Computed values

With r2SCAN+rVV10, we obtain for Heusler Pd2ZrSn a volume of the conventional unit cell (16 atoms) of 283.4 Å³ and a volume per atom of 17.71 Å³.
Calculations on ScZnSb (space group F-43m) with DFT (PBEsol) yield a volume of the conventional unit cell (12 atoms) of 260.4 Å³ and a volume per atom of 21.70 Å³.